[HSE06 + SOC] AlSb/In₀.₆₂₅Al₀.₃₇₅As₀.₄₃₇₅Sb₀.₅₆₂₅ interface on a (001) GaSb substrate: conduction band step from AlSb to In₀.₆₂₅Al₀.₃₇₅As₀.₄₃₇₅Sb₀.₅₆₂₅ = -0.622 eV, valence band step from In₀.₆₂₅Al₀.₃₇₅As₀.₄₃₇₅Sb₀.₅₆₂₅ to AlSb = -0.097 eV, computed bandgap of AlSb = 1.456 eV, computed bandgap of In₀.₆₂₅Al₀.₃₇₅As₀.₄₃₇₅Sb₀.₅₆₂₅ = 0.737 eV
[HSE06] Fe₃V₅O₁₆ (P2): computed bandgap = 1.1 eV
[r2SCAN] Ba₂Ag₄Zn₃Sn (P4̄m2): real permittivity ε′ at 633 nm = -15, imaginary part of the dielectric function at 633 nm = 16
[r2SCAN+rVV10] La₅InTe₄ (I4/m): bare conduction-electron plasma energy E_p = 2.88 eV, lowest principal unscreened plasma frequency = 2.71 eV, lowest-energy plasmon = 10.56 eV, fraction of incident sunlight absorbed by an opaque specimen = 60 %, light transmittance τ_v of a 10 nm layer = 55 %, width of the hyperbolic region = 0.00 eV
[r2SCAN+rVV10] CuPd(110) on Si3N4(10−10) (β-silicon nitride structure) (remark: this method failed its lab check): separation work = 2.49 J/m^2, work of adhesion (limited to the metal's work of cohesion) = 2.49 J/m^2, angle of contact = 74 °
[r2SCAN+rVV10] LiFeHfSnO6 (R3), on the lattice of LiFeHfTiO6: max. atomic spin moment m_s = 4.041 μB
[r2SCAN+U+rVV10] Ba2CrCl6 (P21/c): hole effective mass at 18° from the a axis = 27 m_0, m*_h,b = 34 m_0, m_h at 18° to the (001) plane normal = 46 m_0
[r2SCAN] Zr₆AgIn (Pm3̄): intrinsic resistivity at 300 K = 50 μΩ cm
[r2SCAN] Al₂CS (P4̄m2), substitutional P on the C site, 1 in 8 (remark: doubtful): substitution energy = -0.5 eV
[DD-RSH-CAM] Li₂Pt(IO₃)₆ (P3), Pt antisite on the Li site, site 1b at 1/3 2/3 0.45 (remark: further charges may be stable): (3+/2+) CTL above the VBM = 1.77 eV, (3+/2+) CTL below the CBM = 3.14 eV, (2+/+) CTL above the VBM = 2.22 eV, (2+/+) CTL below the CBM = 2.69 eV
[r2SCAN+rVV10] MgC (P4/mmm): cell volume per atom = 14 Å³/atom
[r2SCAN] Ho(SO₄)F (Pnma): VB1–VB2 splitting = 0.04 eV
[r2SCAN+rVV10] CaF2-type NiSi₂(111)/tetragonal Bi₂O₂Te(101) junction: minimum atom–atom distance between film and substrate = 1.65 Å
[RPA+ on HSE06's orbitals] bixbyite indium(III) oxide, O diffusion via vacancies, 2+ charge state (remark: not checked against measurements): activation barrier for one jump of 2.96 Å (third-shortest jump length) = 0.52 eV
[r2SCAN with HSE06 band edges] Ba₃Al deposited on Al₂O₃ (remark: a learned potential made the glass; doubtful): p-type barrier height = 5.11 eV
[r2SCAN+rVV10] Sr₂GaGeP (P2₁/m): E_form = -0.9 eV per atom
[r2SCAN] Sr2IrO5 (Pnma): mass density = 6.87 g cm⁻³, energy relative to competing phases = 2 meV atom⁻¹, cohesive energy E_c = 5.18 eV per atom
[r2SCAN+rVV10] RbNa2BS3 (Pmmn): cell volume per atom = 24 Å³/atom
[r2SCAN] Li₄Ag₃Se (Cmcm): rigidity modulus = 24 GPa, Young's modulus = 61 GPa
[r2SCAN+rVV10] ordered Mg₀.₂Cd₀.₈S (I4̄): 11 component of the elastic stiffness tensor in Voigt notation = 80.4 GPa, 12 component of the elastic stiffness tensor in Voigt notation = 50.5 GPa, 13 component of the elastic stiffness tensor in Voigt notation = 56.5 GPa, 33 component of the elastic stiffness tensor in Voigt notation = 74.5 GPa, 44 component of the elastic stiffness tensor in Voigt notation = 25.8 GPa, 66 component of the elastic stiffness tensor in Voigt notation = 19.7 GPa
[r2SCAN+rVV10] Pt₂Bi₃Te (P3̄m1): average Bader charge of Pt = -0.80 e, average Bader charge of Bi = 0.49 e, average Bader charge of Te = 0.13 e
[r2SCAN] Cr₂Rh₃ (I4/mmm) (remark: metallic, and in good metals electrons carry most of the heat): Pugh's ratio B/G = 1.70, longitudinal speed of sound = 5.95 km s⁻¹, shear-wave speed c_s = 3.41 km s⁻¹, average sound velocity = 3.79 km s⁻¹, Debye temperature (Θ_D) = 474 K, minimum lattice thermal conductivity κ_min = 1.3 W/mK
[r2SCAN] SrLa₂ZrO₆ (R3): incompressibility = 110 GPa
[r2SCAN and r2SCAN+rVV10] Bi₂Sn₃Se₆ (R3̄m): highest polar LO phonon frequency = 173 cm^-1
[r2SCAN] (H₃O)K(HSO₄)₂ (P2₁/c): distance to the convex hull = 0.0 meV atom⁻¹, cohesive energy E_c = 3.97 eV per atom, mass density = 2.11 g cm⁻³
[HSE06] ordered Hf₀.₅Zr₀.₅O₂ (Cmmm), substitutional In on the Zr site (remark: further charges may be stable): zero-phonon transition energy for electron capture by the q = 0 defect = 4.94 eV, relaxation energy for electron capture in charge state 0 = 1.50 eV, mean phonon energy E_ph for capture of an electron by the 0 charge state = 48 meV, lower bound on the Huang–Rhys factor S for electron capture in charge state 0 = 31.3, classical activation energy for non-radiative electron capture by a centre of charge 0 = 1.98 eV, luminescence peak if a centre of charge 0 captures an electron radiatively = 3.44 eV
[HSE06] PbFCl-type calcium hydride chloride (P4/nmm): computed minimum vertical gap between the valence and conduction bands = 4.94 eV
[r2SCAN] Ti₂Pd₃Au (P4mm): real permittivity ε′ at 633 nm = 13, imaginary part of the dielectric function at 633 nm = 21
[r2SCAN] MgZr2N3 (C2/c): mass density = 5.95 g cm⁻³, energy relative to competing phases = 21 meV atom⁻¹, cohesive energy E_c = 6.30 eV per atom, density of states at the Fermi level = 0.22 per eV per atom
[r2SCAN+rVV10] C₁₁H₁₅N₅O₃S (P2₁): closest C–S contact distance = 1.75 Å
[r2SCAN] Sr₄Ir₂In₃ (C2/m): small-sphere absorption in water over the 400–700 nm range = 24 μm²/μm³, small-sphere absorption in water over the 700–1350 nm range = 6.7 μm²/μm³
[r2SCAN] Na₂BaSr₂Sn₂ (R3̄m): conduction-band density-of-states effective mass = 1.2 m_0, conduction band effective density of states N_c at 300 K = 3.3e+19 cm^-3, gap to the next-higher conduction band = 0.14 eV, hole effective mass = 0.86 m_0, m*_DOS,h = 1.3 m_0, effective DOS N_v (T = 300 K) = 3.7e+19 cm^-3